[DFT (r2SCAN)] Co1 Sc1 [Pm-3m]: percentage of the positive CTE contribution offset by negative-Grüneisen modes at 300 K (r2SCAN) = 0.00 %, αV/3 at 300 K (r2SCAN, full QHA) = 11.7 10⁻⁶/K, r2SCAN-estimated thermal pressure coefficient αK_T at high temperature = 3.50 MPa/K
[DFT (r2SCAN)] C2 Ca1 Ru2 [Fddd]: percentage of the positive CTE contribution offset by negative-Grüneisen modes at 300 K (r2SCAN) = 0.00 %, αV/3 at 300 K (r2SCAN, full QHA) = 5.8 10⁻⁶/K